Computed values

Crystal; Symmetry; Theory; Result
C22H42; P-1, #2; r2SCAN+rVV10; "single-crystal elastic constant C44 9.8 GPa; single-crystal elastic constant C55 7.2 GPa; single-crystal elastic constant C66 6.5 GPa; single-crystal elastic constant C14 1.2 GPa; single-crystal elastic constant C15 0.1 GPa; single-crystal elastic constant C16 0.0 GPa"
PbS3O10; Pbcn; r2SCAN; "single-crystal elastic constant C11 59.3 GPa; single-crystal elastic constant C12 19.6 GPa; single-crystal elastic constant C13 13.3 GPa; single-crystal elastic constant C22 36.8 GPa; single-crystal elastic constant C23 20.7 GPa; single-crystal elastic constant C33 53.9 GPa"